We ran PBEsol+DMFT on a neutral missing Zr atom in CrZrCN (R3m) (28 atoms per supercell) (remark: not the ground state) and found that its largest lasting moment of a d shell in the paramagnet is 2.602 μB and its largest instantaneous moment of a d shell is 2.966 μB. We ran PBEsol+DMFT on Hf$_{2}$RuZn (P4/mmm) and found that its largest lasting moment of a d shell in the paramagnet is 0.045 μB, its largest instantaneous moment of a d shell is 1.470 μB and its mass enhancement of the quasiparticles is 1.040. We ran PBEsol+DMFT on Mn$_{3}$GaVSe$_{8}$ (R3m) and found that its largest lasting moment of a d shell in the paramagnet is 2.392 μB and its largest instantaneous moment of a d shell is 2.833 μB. When Ru$_{2}$Al$_{3}$ (I4/mmm) is calculated with PBEsol+DMFT, the largest lasting moment of a d shell in the paramagnet is 0.044 μB, the largest instantaneous moment of a d shell is 1.365 μB and the mass enhancement of the quasiparticles is 1.081. When Mn2Al3Ga3 (C222) is calculated with PBEsol+DMFT, the largest lasting moment of a d shell in the paramagnet is 1.813 μB and the largest instantaneous moment of a d shell is 2.488 μB. We ran PBEsol+DMFT on ScHf$_{2}$Fe$_{9}$ (R$\bar{3}$m) and found that its largest lasting moment of a d shell in the paramagnet is 1.153 μB, its largest instantaneous moment of a d shell is 2.070 μB and its mass enhancement of the quasiparticles is 2.224. We ran PBEsol+DMFT on TiIn$_{2}$AlO$_{6}$ (R3) and found that its largest lasting moment of a d shell in the paramagnet is 0.960 μB and its largest instantaneous moment of a d shell is 1.335 μB. When Mn$_{4}$PdNi (Amm2) is calculated with PBEsol+DMFT, the largest lasting moment of a d shell in the paramagnet is 0.895 μB, the largest instantaneous moment of a d shell is 2.296 μB and the mass enhancement of the quasiparticles is 1.774. We ran PBEsol+DMFT on YTiBr6 (R3) and found that its largest lasting moment of a d shell in the paramagnet is 1.003 μB and its largest instantaneous moment of a d shell is 1.437 μB. We ran PBEsol+DMFT on VFe2S4 (Cm) and found that its largest lasting moment of a d shell in the paramagnet is 0.451 μB, its largest instantaneous moment of a d shell is 1.871 μB and its mass enhancement of the quasiparticles is 1.564. When Fe$_{2}$Mn (P$\bar{3}$m1) is calculated with PBEsol+DMFT, the largest lasting moment of a d shell in the paramagnet is 1.522 μB and the largest instantaneous moment of a d shell is 2.466 μB. When TaRu$_{3}$ (Pm$\bar{3}$m) is calculated with PBEsol+DMFT, the largest lasting moment of a d shell in the paramagnet is 0.160 μB, the largest instantaneous moment of a d shell is 1.549 μB and the mass enhancement of the quasiparticles is 1.200. We ran PBEsol+DMFT on the (11$\bar{2}$0) facet of RuCo$_{2}$Ag (P3m1) (film thickness 3.9 Å) and found that its largest lasting moment of a d shell in the paramagnet is 1.738 μB and its largest instantaneous moment of a d shell is 1.914 μB. When Mn$_{3}$Cu (Pm$\bar{3}$m) is calculated with PBEsol+DMFT, the largest lasting moment of a d shell in the paramagnet is 1.397 μB, the largest instantaneous moment of a d shell is 2.414 μB and the mass enhancement of the quasiparticles is 3.030. When Ti substituting for W in WB2 (R-3m) (12.5% Ti) is calculated with PBEsol+DMFT, the largest lasting moment of a d shell in the paramagnet is 0.081 μB and the largest instantaneous moment of a d shell is 1.557 μB. When Y$_{3}$Ru$_{2}$Pt (P4/mmm) (keeping the Y$_{3}$Ru$_{2}$Ni lattice) is calculated with PBEsol+DMFT, the largest lasting moment of a d shell in the paramagnet is 0.015 μB, the largest instantaneous moment of a d shell is 1.435 μB and the mass enhancement of the quasiparticles is 1.078.